Within HSEsol, Ge2Si (P4_32_12, tetragonal) is found to have a total magnetic moment per formula unit of 0.00 μB.
Within HSE06, Cu2FeF6 (C2/c, monoclinic) is found to have a total magnetic moment per formula unit of 0.00 μB.
CeMnCo4 (F-43m, cubic) was studied in r2SCAN, where its total magnetic moment per formula unit equals 9.05 μB.
Within r2SCAN, Hg2GeSiP4 (I-4, tetragonal) is found to have a total magnetic moment per formula unit of 0.00 μB.
LiSiON (Pnma) was studied in r2SCAN, where its total magnetic moment per formula unit equals 0.00 μB.
Within r2SCAN, Sc5Ge2Te2 (Cmce) is found to have a total magnetic moment per formula unit of 2.08 μB.
GdFe4C (P6/mmm, hexagonal) was studied in PBE+U, where its total magnetic moment per formula unit equals 0.15 μB.
Within r²SCAN+rVV10, GdScO3 (gadolinium scandate) (P3m1, trigonal) (remark: another spin order may be lower) is found to have a total magnetic moment per formula unit of 7.0 μB.